Formula, Symmetry, Functional, Total spin moment [μB/formula unit]
Ca6VN5, P63/mcm, r2SCAN meta-GGA, 0.00